First-principles data

HSE run on Ag6(TeO6)(O2) [R-3] finished: calculated least direct gap = 0.71 eV
r²SCAN run on TlRuS2O8 [R-3, #148] finished: energy above hull = 0.0 meV/atom, cohesive energy = 4.39 eV/atom, density = 4.96 g/cm³, formation energy with spin-orbit coupling = -1.286 eV/atom
HSE06+SOC run on GaGeTe [R-3m], holes finished: highest power factor over relaxation time (300 K) = 2.9 ×10¹⁰ W/(m K² s), highest power factor over relaxation time (600 K) = 7.8 ×10¹⁰ W/(m K² s), highest power factor over relaxation time (900 K) = 14 ×10¹⁰ W/(m K² s)
r²SCAN+U run on Fe2OF3 [C2, #5] finished: nearest neighbours (Fe–O) = 1.89 Å, nearest neighbours (Fe–F) = 1.99 Å
vdW-DF3-opt1 run on GaZr2C(11-20) surface [R3m, #160], 9.9 Å thick finished: work function = 3.0 eV
r²SCAN run on Pt2Hf3C2 [R-3m, #166] finished: density = 15.04 g/cm³, energy above competing phases = 233 meV/atom, cohesive energy = 7.42 eV/atom, states at Fermi level = 0.45 per eV per atom
r²SCAN run on Co9Hf2La [R-3m, #166] finished: mean Bader basin volume (La) = 18.7 Å³, mean Bader basin volume (Hf) = 13.9 Å³, mean Bader basin volume (Co) = 13.5 Å³
r²SCAN+rVV10 run on La6AuS5 [C2/m] finished: wavelength (dip in reflectance) = 480 nm, reflectance (dip in reflectance) = 14 %